1. Pb3SnS3Se (R3m, rhombohedral): r2SCAN lowest zone-centre optic mode frequency (negative when imaginary) -44.94 cm-1
2. TiPt2Se5Te (Cm), at 3 GPa: r²SCAN+D3(BJ) lowest zone-centre optic mode frequency (negative when imaginary) 46.19 cm-1
3. Ge5SnS5Te (P3m1, trigonal): rVV10 lowest zone-centre optic mode frequency (negative when imaginary) 21.68 cm-1
4. CaYTiPt2 (I-4m2, tetragonal): PET-OMAD-S (machine-learned potential) lowest zone-centre optic mode frequency (negative when imaginary) 67.88 cm-1
5. Cr4Ru (I4/m), -2% biaxial strain in the (001) plane: HSE06 lowest zone-centre optic mode frequency (negative when imaginary) 178.5 cm-1
6. V5Ru (Cmmm, orthorhombic): SevenNet-0 (machine-learned potential) (remark: doubtful: it relaxed to a cell whose proportions differ from the given one's by over 8%) lowest zone-centre optic mode frequency (negative when imaginary) 103.9 cm-1
7. Na2N3Br (P4/mbm, tetragonal): PET-OMat-S (machine-learned potential) lowest zone-centre optic mode frequency (negative when imaginary) -50.78 cm-1
8. Pt5Pd4 (Immm, orthorhombic): MACE-MPA-0 (machine-learned potential) lowest zone-centre optic mode frequency (negative when imaginary) 65.64 cm-1
9. Nb3N2 (R-3c, rhombohedral): MACE-MPA-0 (machine-learned potential) lowest zone-centre optic mode frequency (negative when imaginary) 150.3 cm-1
10. MgHf4InN2 (P-6m2, hexagonal): PBEsol lowest zone-centre optic mode frequency (negative when imaginary) 44.86 cm-1
11. SrZn2CdGa (I4mm): PBEsol lowest zone-centre optic mode frequency (negative when imaginary) 42.34 cm-1
12. TiCu2 (P6/mmm, hexagonal): LDA lowest zone-centre optic mode frequency (negative when imaginary) 81.50 cm-1